DFT results

With r2SCAN+U, we obtain for LaNiInRuO6 [R3] a magnetic moment of 0.00 μB per formula unit.

With r²SCAN, we obtain for Ag$_{4}$CuF$_{5}$ [I4/m] a magnetic moment of 0.00 μB/formula unit.

Calculations on Ca$_{6}$CoNiMn$_{2}$O$_{12}$ [R32] with r2SCAN0 (remark: not the ground state) yield a net magnetic moment of 11.0 μB per formula unit.

Calculations on PrSF [P4/nmm] with PBEsol+SOC (remark: other calculations of this phase find no net moment) yield a magnetic moment of 1.95 μB/formula unit.

Calculations on CsAgMoBr$_{6}$ [C2] with r2SCAN+U+rVV10 yield a total magnetic moment of 0.00 μB/formula unit.

Calculations on K3Se3Cl [Amm2] with r2SCAN+rVV10 yield a net moment of 0.00 μB/formula unit.

Calculations on Co$_{7}$Ge [Pmm2] with PBEsol yield a magnetic moment of 9.87 μB/formula unit.

With PBE, we obtain for Ca3Ni8Al4 [P63mc] a net magnetic moment of 0.00 μB/formula unit.

With r²SCAN, we obtain for CoRhAl$_{5}$ [R3m] (remark: another spin order may be lower) a net moment per formula unit of 0.81 μB.

With r²SCAN, we obtain for Sc2Rh3Al9 [C2/c] a total magnetic moment of 0.00 μB per formula unit.

With r2SCAN+D4, we obtain for Ag3Al4 [R-3m] a total magnetic moment of 0.00 μB/formula unit.

Calculations on Ti2Sb [I4/mmm] with r²SCAN yield a net moment per formula unit of 0.00 μB.

Calculations on Tb$_{2}$Ni$_{6}$CdAl$_{8}$Si [Cmmm] with r²SCAN (remark: 4f moments left out) yield a total magnetic moment of 0.00 μB/formula unit.

With HSE06, we obtain for Mn$_{2}$FeTi$_{3}$(PO$_{4}$)$_{6}$ [R3] a magnetic moment of 14.00 μB per formula unit.

Calculations on Sc$_{3}$InO [Pm$\bar{3}$m] with r2SCAN+rVV10 yield a magnetic moment per formula unit of 0.00 μB.

With r²SCAN, we obtain for Sc$_{2}$SiAs [Cmcm] a total spin moment of 0.00 μB/formula unit.

Calculations on Ge2NbTiO8 [C222] with PBEsol (remark: another spin order may be lower) yield a magnetic moment per formula unit of 0.67 μB.

With r²SCAN, we obtain for TiV$_{2}$Mo$_{3}$B$_{4}$ [Amm2] a net moment per formula unit of 0.00 μB.

With r²SCAN, we obtain for PtHfTeSe6 [P1] a total magnetic moment of 0.00 μB/formula unit.

With r²SCAN, we obtain for ScMoC$_{2}$ [P6$_{3}$/mmc] a total magnetization of 0.00 μB per formula unit.

With r2SCAN+rVV10, we obtain for Hg2Zn3Se3 [Pmm2] a net moment of 0.00 μB/formula unit.

Calculations on MnPtBr6 [R-3] with PBEsol yield a magnetic moment of 0.00 μB per formula unit.

Calculations on Sr2RuSnO6 [C2/m] with r²SCAN (remark: another spin order may be lower) yield a net moment per formula unit of 2.0 μB.

Calculations on Ga1 La1 S5 Sr2 [Pnma, #62] with r²SCAN yield a total magnetization of 0.00 μB per formula unit.